Calculated properties

DFT (PBE) predicts that Al2GaNi2 in #156 has a unit cell volume of 69.76 Å³ and a number of formula units Z of 1.